First-principles data

Tl2TiO3 (Cmcm) by r2SCAN+rVV10 -> conventional cell volume (24 atoms) 399.6 Å³
As₃Ga₄P (P4̄3m) by r2SCAN+D3(BJ) -> unit cell volume 175.8 Å³, number of formula units Z 1
FeB-type PtY by DFT-PBEsol -> cell volume V 170.9 Å³, number of atoms in the cell 8, volume per atom 21.37 Å³
CdIn (P6₃/mmc) by r2SCAN+rVV10 -> volume of the unit cell 102.5 Å³, number of formula units Z 2
Cs₄SiTe₄ (I4̄2m) by DFT-PBE -> volume of the conventional unit cell 1250 Å³, number of formula units Z 2
Ga₃La₂MgPd₄ (P4̄m2) by DFT-r2SCAN -> cell volume V (Z = 1) 200.0 Å³
Ag₂MgS₃SeZr (Pm) by vdW-DF-cx -> cell volume (Z = 1) 170.1 Å³, volume per atom 21.26 Å³
PdCo (P-3m1) by EAM (force field) -> unit-cell volume (Z = 2) 52.61 Å³
LiTaO₃ (lithium tantalate) (Cmcm) by optB88-vdW -> conventional cell volume 282.9 Å³, number of formula units Z 4
As₃₁AuGe₈Si₈Zn₁₆ (P1) by r2SCANh -> volume of the unit cell 1405 Å³, number of atoms in the cell 64
Ba2Y2Zn8O13 (Cm) by DFT-r2SCAN -> unit cell volume 711.0 Å³, number of formula units Z 2
wollastonite (CaSiO3) (P-1) by DFT-r2SCAN -> cell volume (Z = 6) 397.2 Å³
Al₃As₂InP₂ (Pmm2) by GFN1-xTB (tight binding) -> unit cell volume 181.2 Å³, number of formula units Z 1
PtZnZr₂ (P4mm) by MACE-MPA-0 (machine-learned potential) -> cell volume V (4 atoms) 74.94 Å³
Cs2Sb2STe2Se (P1) by PET-OMAD-S (machine-learned potential) -> unit cell volume 325.9 Å³, number of atoms in the cell 8
Ni₂Si₂U (P4/nmm) by MACE-MPA-0 (machine-learned potential) (remark: not the ground state) -> conventional cell volume 148.8 Å³, number of atoms in the cell 10